{"formula": "GaSeS", "sg": "P1", "xc": "GGA-PBEsol", "formation energy [eV/atom]": -0.46}
{"formula": "BaSrLi", "sg": "I4mm", "xc": "GGA-PBEsol", "formation energy [eV/atom]": 0.03}
{"formula": "CaMo2O5(SeO3)2", "sg": "P-1", "xc": "r2SCAN+rVV10", "formation energy [eV/atom]": -1.86}
{"formula": "Pb3Ga2O6", "sg": "I4/mmm", "xc": "SevenNet-0 (machine-learned potential)", "formation energy [eV/atom]": -1.33}
{"formula": "Sn2PbBi2", "sg": "I4/mmm", "xc": "HSE", "formation energy [eV/atom]": 0.16}
{"formula": "IrPTe", "sg": "P2_13", "xc": "r²SCAN", "formation energy [eV/atom]": -0.58}
{"formula": "Pb2ZrO4", "sg": "Ccce", "xc": "HSE", "formation energy [eV/atom]": -2.07}
{"formula": "Sc4In3Ga", "sg": "P4/mmm", "xc": "r²SCAN", "formation energy [eV/atom]": -0.57}
{"formula": "PtAgCu2", "sg": "P2/m", "xc": "revTPSS", "remark": "doubtful: it includes the strain energy of another functional's geometry", "formation energy [eV/atom]": 0.01}
{"formula": "Cu5P", "sg": "Cmmm", "xc": "r²SCAN", "formation energy [eV/atom]": 0.00}
{"formula": "ZrNiGa", "sg": "P63/mmc", "xc": "HSE", "formation energy [eV/atom]": -0.60}
{"formula": "Na2CuAlP2", "sg": "Ibam", "xc": "r²SCAN", "formation energy [eV/atom]": -0.58}
{"formula": "ZrNO4", "sg": "P-1", "xc": "r2SCAN+rVV10", "formation energy [eV/atom]": -1.96}
{"formula": "CaAgF6", "sg": "C2/m", "xc": "r²SCAN", "formation energy [eV/atom]": -2.16}
{"formula": "InGa4AsN3Sb", "sg": "Cm", "xc": "HSE", "remark": "doubtful: it includes the strain energy of another functional's geometry", "formation energy [eV/atom]": -0.05}
{"formula": "Ga4AlSb4As", "sg": "Imm2", "xc": "PET-OMat-S (machine-learned potential)", "formation energy [eV/atom]": -0.16}
{"formula": "Mg3CrH8", "sg": "P2_12_12_1", "xc": "r²SCAN", "formation energy [eV/atom]": -0.22}
{"formula": "LaMg3Al2", "sg": "Immm", "xc": "r²SCAN", "formation energy [eV/atom]": -0.18}
{"formula": "Cs3RbNa2As2", "sg": "P3m1", "xc": "GGA-PBEsol", "formation energy [eV/atom]": -0.34}
{"formula": "Sr2Mn2OSe2F2", "sg": "I4/mmm", "xc": "r²SCAN", "formation energy [eV/atom]": -2.58}
{"formula": "Ti2NiH2", "sg": "I4/mmm", "xc": "HSE", "remark": "doubtful: it relaxed to a cell whose proportions differ from the given one's by over 8%", "formation energy [eV/atom]": -0.41}
{"formula": "CrTiS3", "sg": "R-3", "xc": "r²SCAN", "formation energy [eV/atom]": -1.31}
{"formula": "BaHf6N9", "sg": "P-1", "xc": "r²SCAN", "formation energy [eV/atom]": -1.66}
{"formula": "BaLa2YRu", "sg": "P4/mmm", "xc": "r²SCAN", "formation energy [eV/atom]": -0.13}